Computed values

When C15 GdFe2 in Fd-3m is calculated with r²SCAN, the tensile strain at maximum stress is 32 % and the ideal tensile strength along ⟨100⟩ is 15.6 GPa.

When NaCl-type sodium bromide is calculated with r²SCAN, the tensile strain at maximum stress is 16 % and the ideal tensile strength along ⟨100⟩ is 2.58 GPa.